Calculated properties

Formula; Space group; Functional; Result
Y24Cu7MoO48 (yttrium copper molybdenum oxide); P1, No. 1; r2SCAN+U; "unit-cell volume 1038 Å³; number of atoms in the cell 80"
CrTeMoO9; Amm2; MACE-MPA-0 (machine-learned potential); unit cell volume (24 atoms) 331.4 Å³
FeSi-type AlPt; -; DFT-PBE; "cell volume 118.7 Å³; number of formula units Z 4"
L12 Rh3V; -; DFT (LDA); volume of the unit cell (Z = 1) 51.92 Å³
AuCu2SbS4; I-42m; DFT-PBEsol; "unit cell volume 322.8 Å³; number of atoms in the cell 16"
ReCl6; P-31m; rev-vdW-DF2; "conventional cell volume 165.4 Å³; number of formula units Z 1; volume per atom 23.62 Å³"
olivine Mg2O4Si; -; hybrid DFT (HSE06); cell volume V (Z = 4) 289.8 Å³
Au2PPbSb; Amm2, No. 38; SevenNet-0 (machine-learned potential); conventional cell volume (Z = 4) 529.9 Å³
CHf2Sn MAX phase; -; DFT (r2SCAN); "volume of the unit cell (8 atoms) 138.6 Å³; volume per atom 17.32 Å³"
hexagonal perovskite Ba5O15Ta4; -; vdW-DF3-opt2; "conventional cell volume 343.2 Å³; number of formula units Z 1; volume per atom 14.30 Å³"
HgMg3S3Te; Pmm2, No. 25; SevenNet-0 (machine-learned potential); "volume of the unit cell 211.0 Å³; number of atoms in the cell 8"
AlN3SiSr; P2_1, No. 4; DFT-PBEsol; volume of the conventional unit cell (12 atoms) 146.5 Å³
AlTa2O6 (aluminum tantalum oxide); P4_2/mnm, No. 136; hybrid DFT (HSE06); unit cell volume (Z = 2) 191.9 Å³
GeSi5; Imm2; DFT (r2SCAN); "cell volume 246.0 Å³; number of formula units Z 2; volume per atom 20.50 Å³"
BeF5Sb; C2/m, No. 12; r2SCAN+rVV10; "unit cell volume 905.0 Å³; number of atoms in the cell 56; volume per atom 16.16 Å³"
ZrRu2N3 (zirconium ruthenium nitride); I4/mmm, No. 139; DFT-PBEsol; cell volume V (12 atoms) 123.8 Å³
ordered Ge0.2Si0.8; Cm, No. 8; PET-OMat-S (machine-learned potential); "unit-cell volume 419.6 Å³; number of atoms in the cell 20; volume per atom 20.98 Å³"
BeB2C2; Pmmn; DFT (r2SCAN); unit cell volume (20 atoms) 155.6 Å³
Sr2Ag2In; C2/c; DFT-PBEsol; unit cell volume (20 atoms) 545.5 Å³
Sc-Cu-Al compound Sc2CuAl3; Cmcm, No. 63; DFT (r2SCAN); "conventional cell volume (24 atoms) 409.0 Å³; volume per atom 17.04 Å³"
CoNiHf3Si4 (cobalt nickel hafnium silicide); Cm, No. 8; hybrid DFT (HSE06); "cell volume (Z = 2) 268.0 Å³; volume per atom 14.89 Å³"
Ce-Rh-In compound CeRhIn5; P4/mmm, No. 123; optB88-vdW; unit cell volume (Z = 1) 167.7 Å³
Sc6RuTe2; P-62m; MACE-MPA-0 (machine-learned potential); "volume of the unit cell 201.9 Å³; number of atoms in the cell 9; volume per atom 22.43 Å³"
Cu2NiAg; F-43m; DFT (r2SCAN); conventional cell volume (Z = 4) 202.4 Å³
Cd4Hg2STe5; P3m1; PET-OMAD-S (machine-learned potential); volume of the conventional unit cell (12 atoms) 393.2 Å³
BaTiS3 (barium titanium sulfide); C222_1, No. 20; hybrid DFT (HSE06); "cell volume V 463.6 Å³; number of atoms in the cell 20"
Na5LuW4O16 (sodium lutetium tungsten oxide); P2/m, No. 10; DFT (r2SCAN); "unit-cell volume 377.5 Å³; number of formula units Z 1"
PbMgGe2Cl14; P-31c; vdW-DF-cx; "cell volume 1104 Å³; number of atoms in the cell 36; volume per atom 30.68 Å³"
GaAlBSb3; Imm2; HSEsol; "conventional cell volume (Z = 2) 294.3 Å³; volume per atom 24.52 Å³"
AsCdPSn; I2_12_12_1, No. 24; DFT-PBEsol; volume of the conventional unit cell (16 atoms) 423.1 Å³
NbSe2 (niobium selenide); R-3m, No. 166; HSE06+D3(BJ); "unit cell volume (hexagonal axes) 183.7 Å³; number of formula units Z 3"
NaAg3TiSe4 (sodium silver titanium selenide); P-43m, No. 215; MS1; "unit cell volume 241.5 Å³; number of atoms in the cell 9"